DFT results

At the r²SCAN+rVV10 level, La₄CeP₅ (space group I4/m, no. 87) shows an energy above hull of 1 meV/atom, a cohesive energy of 5.70 eV/atom, a states at Fermi level of 0.44 per eV per atom, an unenhanced Sommerfeld coefficient of 10.3 mJ/(mol K²) and a density of 5.19 g/cm³.
At the PBEsol+DMFT level, PtNi7 (space group P-6m2) (+1% uniaxial strain along [11-20]) shows an electronic heat capacity coefficient γ of 137.60 mJ/(mol K²).
According to PBEsol+DMFT, Co₅Ge (space group P-3m1, no. 164) has an electronic heat capacity coefficient γ of 184.38 mJ/(mol K²).
According to DFT-PBEsol, ordered Ba₂Si₀.₅Ge₀.₅ (space group R-3m, no. 166) has a lowest optical phonon at the zone centre (negative if imaginary) of 46.52 cm⁻¹, a mean linear thermal expansion coefficient at 300 K of 17.24 10⁻⁶/K, a mean Grüneisen parameter at 300 K of 1.177, a heat capacity at constant pressure at 300 K of 74.76 J/(mol K) and an entropy at 298.15 K of 148.56 J/(mol K).
According to DFT-r2SCAN, Ru2Ir (space group C2/m) has an energy above hull of 5 meV/atom, a cohesive energy of 6.62 eV/atom, a states at Fermi level of 0.77 per eV per atom, an unenhanced Sommerfeld coefficient of 5.49 mJ/(mol K²), a density of 15.91 g/cm³ and a formation energy with spin-orbit coupling of -0.056 eV/atom.
At the r²SCAN+rVV10 level, amorphous Si–B–Al–O–N (21.5 at.% Si, 12.4 at.% B, 3.8 at.% Al, 52.3 at.% O and 10 at.% N) (remark: a learned potential made the glass; the cells have voids) shows a vibrational entropy at 300 K of 1.56 k_B per atom and a zero-point energy of 113 meV/atom.
At the DFT-r2SCAN level, TiFeRh₂ (space group P4/mmm, no. 123) shows an energy above hull of 46 meV/atom, a cohesive energy of 5.62 eV/atom, a states at Fermi level of 0.77 per eV per atom, an unenhanced Sommerfeld coefficient of 7.20 mJ/(mol K²) and a density of 9.33 g/cm³.
At the DFT-r2SCAN level, Ga-1212 Sr₂EuCu₂GaO₇ shows a vibrational entropy (50 K) of 22 J/(mol K), a vibrational entropy (100 K) of 83 J/(mol K), a vibrational entropy (200 K) of 208 J/(mol K), a vibrational entropy (298 K) of 308 J/(mol K), a vibrational entropy (600 K) of 512 J/(mol K) and a vibrational entropy (1000 K) of 672 J/(mol K).